Task: estimate the r²SCAN result for Fe5CoNi (Cm) (-4.5% (100) biaxial strain).
Answer: density of states within about 0.2 eV of the Fermi level 0.653 states/eV per atom, spin polarisation near the Fermi level -61.74 %, largest spin moment on one atom 2.898 μB, energy relative to the unstrained cell 47.78 meV/atom and mean in-plane stress, positive in tension -12.70 GPa

Task: estimate the r2SCAN+rVV10 result for YAl (Pm-3m).
Answer: volume 23.2 Å³/atom

Q: What does r2SCAN+U give for Li3MgNi3O8 (P1)?
A: The energy above hull is 73 meV/atom and the density is 4.35 g/cm³.

Task: estimate the r²SCAN result for Mo2MnB2 (Immm).
Answer: volume 10.6 Å³/atom

Task: estimate the PET-OMAD-S (machine-learned potential) result for LiVSe2 (R3m).
Answer: elastic constant C44 37.32 GPa, Poisson's ratio (Hill average) 0.228, longitudinal speed of sound in a polycrystal 4.868 km/s, transverse speed of sound in a polycrystal 2.891 km/s and elastic Debye temperature 375.0 K

Task: estimate the HSE06 result for Y6NbO12 (R-3).
Answer: sizes of the largest moments within atomic spheres (O) 0.45 μB

Task: estimate the PBE+D3 result for BiMg2VO6 (Pnma).
Answer: formation energy -2.32 eV/atom

Task: estimate the r²SCAN result for InHfSbO6 (P-31c) (temp. 600 K).
Answer: median free path (heat carriers) 33 nm, median speed (heat carriers) 2.8 km/s and median lifetime (heat carriers) 7.9 ps

Task: estimate the r2SCAN+rVV10 result for P63/mmc InGaO3(10-12)/P-3m1 ZrSe2(0001), coincidence cell 2.
Answer: work of separation 0.355 J/m², shortest distance across 2.12 Å and interface dipole 0.239 eV

Task: estimate the r²SCAN result for EuAl3(BO3)4 (C2).
Answer: rms displacement at 298 K (B, a) 0.065 Å, rms displacement at 298 K (B, b) 0.061 Å, rms displacement at 298 K (B, c) 0.063 Å, rms displacement at 298 K (O, a) 0.073 Å, rms displacement at 298 K (O, b) 0.070 Å and rms displacement at 298 K (O, c) 0.072 Å

Q: What does r2SCAN+rVV10 and r2SCAN give for CuAu-ordered InAlAs2 (P-4m2)?
A: The electron Frohlich coupling is 0.126, the electron polaron binding is 4.3 meV, the electron polaron mass is 0.093 m_e, the hole Frohlich coupling is 0.248, the hole polaron binding is 8.4 meV and the hole polaron mass is 0.39 m_e.

Q: What does r²SCAN give for TaPd5Al (P4/mmm)?
A: The calculated band gap with spin-orbit coupling is 0.00 eV.